DFT results

Compound; Space group; Functional; Remark; Result
MnInF5; Pbam; r²SCAN+U; -; "unit-cell volume 418.0 Å³; number of atoms in the cell 28"
ε-FeSi; P2_13, No. 198; MACE-MPA-0 (machine-learned potential); -; unit-cell volume (Z = 4) 85.96 Å³
TaV2C2; P63/mmc; r²SCAN; -; "unit-cell volume 111.6 Å³; number of atoms in the cell 10; volume per atom 11.16 Å³"
pyrochlore Sn2Ta2O7; -; GGA-PBE; -; unit-cell volume (88 atoms) 1233 Å³
tetragonal B4P3As; I-42m, No. 121; GFN1-xTB (tight binding); -; "unit-cell volume 195.9 Å³; number of atoms in the cell 16"
rhombohedral Hf2NiAl3; R-3m, No. 166; GGA-PBEsol; -; "unit-cell volume (hexagonal axes) 286.2 Å³; number of formula units Z 3"
tetragonal ordered Cd0.75Zn0.25Te; I-42m, No. 121; HSE06; -; "unit-cell volume (16 atoms) 538.2 Å³; volume per atom 33.64 Å³"
MoTe2; P21/m; r²SCAN+D4; -; "unit-cell volume (Z = 4) 315.8 Å³; volume per atom 26.32 Å³"
orthorhombic LaRh2Ga5; Immm, No. 71; r²SCAN; -; unit-cell volume (Z = 2) 291.2 Å³
Al2GaP3; Cc; GFN1-xTB (tight binding); -; "unit-cell volume 522.1 Å³; number of atoms in the cell 24; volume per atom 21.75 Å³"
chalcopyrite AgInSe2; I-42d; revPBE; -; "unit-cell volume 478.4 Å³; number of formula units Z 4; volume per atom 29.90 Å³"
rhombohedral K2LiP; R3m, No. 160; GGA-PBEsol; doubtful: two programs disagree under PBEsol; "unit-cell volume (hexagonal axes) 337.3 Å³; number of atoms in the cell 12; volume per atom 28.11 Å³"
orthorhombic Tb2B2C3; Cmmm, No. 65; r²SCAN; -; unit-cell volume (Z = 2) 165.8 Å³
orthorhombic NiCu5Sn2; Amm2, No. 38; r²SCAN; -; "unit-cell volume 219.6 Å³; number of formula units Z 2"
rhombohedral Ti3PtN; R-3c, No. 167; r²SCAN; -; "unit-cell volume (hexagonal axes) 408.6 Å³; number of formula units Z 6"
rhombohedral CoIrSi4; R-3m, No. 166; GGA-PBE; -; unit-cell volume (hexagonal axes, 36 atoms) 511.2 Å³
hexagonal Zr5CdPb3; P6_3/mcm, No. 193; r²SCAN; -; unit-cell volume (18 atoms) 409.0 Å³
Magnéli phase V5O9; P-1, No. 2; r²SCAN+U; -; "unit-cell volume (28 atoms) 283.6 Å³; volume per atom 10.13 Å³"
orthorhombic Cs2RbAu7; Cmmm, No. 65; r²SCAN; -; "unit-cell volume 567.2 Å³; number of atoms in the cell 20"
rhombohedral CuCr3O6; R3, No. 146; r²SCAN+U; -; "unit-cell volume (hexagonal axes) 288.6 Å³; number of atoms in the cell 30"
orthorhombic Y3Co4; Cmcm, No. 63; GGA-PBE; -; "unit-cell volume 515.8 Å³; number of formula units Z 4; volume per atom 18.42 Å³"
Ti2GeC MAX phase; -; LAK; -; "unit-cell volume (Z = 2) 108.5 Å³; volume per atom 13.56 Å³"
tetragonal Li2MgZrO4; I-4m2, No. 119; r²SCAN; -; "unit-cell volume 158.6 Å³; number of atoms in the cell 16; volume per atom 9.910 Å³"
orthorhombic Cs2CaClI3; Immm, No. 71; BEEF-vdW; -; unit-cell volume (14 atoms) 689.4 Å³
monoclinic Ca3MgZn2N2As2; Pm, No. 6; r²SCAN; -; unit-cell volume (10 atoms) 185.5 Å³
tetragonal TiTaMoCo9; P4mm, No. 99; GGA-PBEsol; -; "unit-cell volume 134.2 Å³; number of atoms in the cell 12"
tetragonal ordered Si0.125Ge0.875; I-42m, No. 121; BEEF-vdW; -; unit-cell volume (16 atoms) 379.2 Å³
triclinic BaSrAl4O8; P1, No. 1; rigid-ion Morse (force field); -; "unit-cell volume 194.5 Å³; number of formula units Z 1"
orthorhombic PbHfSe3; Pnma, No. 62; r²SCAN+rVV10; -; unit-cell volume (20 atoms) 534.4 Å³
hexagonal Dy2TlN; P6_3/mmc, No. 194; r²SCAN; -; "unit-cell volume 168.4 Å³; number of atoms in the cell 8"
hexagonal WMoS2Se2; P-6m2, No. 187; r²SCAN+rVV10; -; unit-cell volume (6 atoms) 115.9 Å³
Sn2SSe; Pmc21; rev-vdW-DF2; -; "unit-cell volume 209.0 Å³; number of formula units Z 2"